Computed values

Formula & Space group & Functional & Phonon entropy S$_{ph}$(50 K) [J/(mol K)] & Phonon entropy S$_{ph}$(100 K) [J/(mol K)] & Phonon entropy S$_{ph}$(200 K) [J/(mol K)] & Phonon entropy S$_{ph}$(298 K) [J/(mol K)] & Phonon entropy S$_{ph}$(600 K) [J/(mol K)] & Phonon entropy S$_{ph}$(1000 K) [J/(mol K)] \\
\hline
GaZr$_{4}$N$_{3}$ & P6$_{3}$/mmc, no. 194 & r²SCAN & 10.4 & 44.8 & 119.2 & 180.0 & 304.8 & 403.2 \\
Ba$_{2}$FeS$_{3}$ & Pnma, no. 62 & r2SCAN+rVV10 & 25.2 & 75.6 & 156.0 & 210.6 & 311.4 & 387.0 \\
Sr$_{4}$N$_{2}$S & Cmcm, no. 63 & r²SCAN & 24.5 & 78.4 & 167.3 & 228.9 & 345.8 & 434.0 \\
YNb$_{3}$S$_{6}$ & P6$_{3}$/mcm, no. 193 & r²SCAN & 13 & 55 & 155 & 235 & 397 & 521 \\